{"compound": "Cu3RhN", "space_group": "Pm-3m", "method": "BLYP", "net magnetic moment [μB per formula unit]": 0.34}
{"compound": "MnCo4Tl2In", "space_group": "#47", "method": "HSE06", "remark": "doubtful: the cell isn't fully relaxed; another spin order may be lower", "net moment [μB/formula unit]": 11.87}
{"compound": "Na4ZnP2", "space_group": "#166", "method": "r2SCAN", "M_tot per f.u. [μ_B]": 0.00}
{"compound": "NaScS2", "space_group": "R-3m", "method": "r2SCAN", "total magnetic moment per formula unit [μB]": 0.00}
{"compound": "Hf4Mn2Fe3Co3", "space_group": "#166", "method": "PBEsol", "remark": "doubtful; another spin order may be lower", "magnetic moment [μB per formula unit]": 7.56}
{"compound": "TiAu2", "space_group": "I4/mmm", "method": "r2SCAN", "remark": "other calculations of this phase find no net moment", "total spin moment [μB/formula unit]": 0.53}
{"compound": "Pt2Rh3O6", "space_group": "P-3m1", "method": "r2SCAN+D4", "remark": "the magnetic order is undecided", "total magnetic moment [μB per formula unit]": 0.00}
{"compound": "GdAu2Pb", "space_group": "#225", "method": "HSE06", "remark": "another spin order may be lower", "total magnetic moment [μB per formula unit]": 7.25}
{"compound": "RbCr2F6", "space_group": "#74", "method": "r2SCAN+U", "M_tot per f.u. [μ_B]": 0.00}
{"compound": "CdCrSn", "space_group": "#129", "method": "optB86b-vdW", "total magnetic moment per formula unit [μB]": 0.00}
{"compound": "VFe2", "space_group": "#139", "method": "OFR2", "remark": "doubtful", "magnetic moment [μB/formula unit]": 3.25}
{"compound": "ReO2I2", "space_group": "#123", "method": "r2SCAN+rVV10", "total magnetic moment [μB per formula unit]": 0.00}
{"compound": "Mn2FePdNi2", "space_group": "#156", "method": "LDA", "remark": "another spin order may be lower", "net moment [μB/formula unit]": 11.13}
{"compound": "Cu3Co5", "space_group": "Pmm2", "method": "WC", "remark": "another spin order may be lower", "total magnetic moment per formula unit [μB]": 8.05}
{"compound": "Ca3FeO4", "space_group": "#166", "method": "HSE06", "magnetic moment [μB/formula unit]": 4.0}
{"compound": "CrRu2Ir", "space_group": "#63", "method": "r2SCAN", "magnetic moment per formula unit [μB]": 0.81}
{"compound": "ReO2", "space_group": "#123", "method": "r2SCAN", "total spin moment per formula unit [μB]": 0.00}
{"compound": "CsNa2H3", "space_group": "#71", "method": "r2SCAN", "net magnetic moment [μB per formula unit]": 0.00}
{"compound": "CsCo2S2", "space_group": "#139", "method": "r2SCAN", "total spin moment [μB per formula unit]": 0.00}
{"compound": "Tl2MoI6", "space_group": "#148", "method": "r2SCAN+rVV10", "total magnetic moment [μB per formula unit]": 2.00}
{"compound": "GdNbO3", "space_group": "#29", "method": "r2SCAN", "total spin moment per formula unit [μB]": 0.00}
{"compound": "YMoSe3", "space_group": "P4/mmm", "method": "r2SCAN+rVV10", "magnetic moment per formula unit [μB]": 0.00}
{"compound": "NiTeO3", "space_group": "#62", "method": "r2SCAN+U", "magnetic moment [μB per formula unit]": 0.00}
{"compound": "YHf2N3", "space_group": "#12", "method": "r2SCAN", "total spin moment per formula unit [μB]": 0.00}
{"compound": "Ti3CuGa2", "space_group": "#65", "method": "r2SCAN", "total spin moment [μB per formula unit]": 0.00}
{"compound": "MoVS3Se", "space_group": "#156", "method": "HSEsol", "total spin moment [μB per formula unit]": 1.01}
{"compound": "VWSe2Te2", "space_group": "#156", "method": "PBE", "remark": "another spin order may be lower", "magnetic moment per formula unit [μB]": 0.9}
{"compound": "Ru11Si5", "space_group": "Pm-3m", "method": "LDA", "net moment [μB/formula unit]": 0.00}
{"compound": "Lu2Ti3O7S2", "space_group": "#36", "method": "HSE06", "total magnetic moment [μB per formula unit]": 0.00}
{"compound": "Hf2Co3Al", "space_group": "#164", "method": "r2SCAN", "net magnetic moment [μB per formula unit]": 2.00}
{"compound": "Nb2VC3", "space_group": "P4/nmm", "method": "PBEsol", "magnetic moment [μB per formula unit]": 0.00}
{"compound": "Cs3InO3", "space_group": "#12", "method": "r2SCAN", "magnetic moment [μB per formula unit]": 0.00}